Computed values

| crystal | space group | method | result |
|---|---|---|---|
| Au3Ga2Al | Pmmn | r2SCAN | unit-cell volume 207.7 Å³; number of atoms in the cell 12 |
| Tl2MnO4 | No. 227 | r2SCAN+U | unit-cell volume (56 atoms) 808.6 Å³ |